Ni2PtSi4 (R-3m) by DFT-r2SCAN → number of electrons in occupied 3d states per Ni atom 8.9, nickel 3d band centre (filled states only, Fermi level at zero) -3.24 eV, number of electrons in occupied 5d states per Pt atom 9.0, platinum 5d band centre (filled states only, Fermi level at zero) -4.26 eV, number of electrons in occupied 3p states per Si atom 2.8, silicon 3p band centre (filled states only, Fermi level at zero) -4.65 eV